DFT results

formula & theory & remark & work function of the parted electrode [eV] & unrelaxed work of separation [J/m²] \\
\hline
largely disordered BeTa on amorphous HfSiO4 with 2 O/nm² between them & r²SCAN & a learned potential made the glass & 4.158 & 2.594 \\
film of crystalline NbW on amorphous HfO2, interfacial oxygen 2 nm⁻² & r²SCAN & a learned potential made the glass & 4.779 & 2.958 \\